Q: What does r2SCAN give for PtPd2Cu (P4/mmm)?
A: The resistivity times mean free path, ρλ (in the basal plane) is 6.509 10⁻¹⁶ Ω m² and the resistivity times mean free path, ρλ (along c) is 5.698 10⁻¹⁶ Ω m².

Task: estimate the PBEsol result for Zr2AlN (#160) (in the unit cell of Zr2GaN).
Answer: resistivity times mean free path, ρλ (in the basal plane) 14.18 10⁻¹⁶ Ω m² and resistivity times mean free path, ρλ (along c) 24.31 10⁻¹⁶ Ω m²

Q: What does PBEsol give for Pt3Se2 (#155)?
A: The resistivity times mean free path, ρλ (in the basal plane) is 24.27 10⁻¹⁶ Ω m², the resistivity times mean free path, ρλ (along c) is 18.12 10⁻¹⁶ Ω m², the Poisson's ratio (Hill average) is 0.404, the longitudinal speed of sound in a polycrystal is 3.636 km/s, the transverse speed of sound in a polycrystal is 1.459 km/s and the elastic Debye temperature is 186.1 K.